Simulation summary

With r²SCAN+U, we obtain for Cs2KNiF6 [I4/mmm] a mean Bader charge (Cs) of 0.92 e, a mean Bader charge (K) of 0.89 e, a mean Bader charge (Ni) of 1.74 e and a mean Bader charge (F) of -0.75 e.
With r²SCAN+U, we obtain for NiPtF6 [R-3] a mean Bader charge (Ni) of 1.55 e, a mean Bader charge (Pt) of 2.07 e and a mean Bader charge (F) of -0.60 e.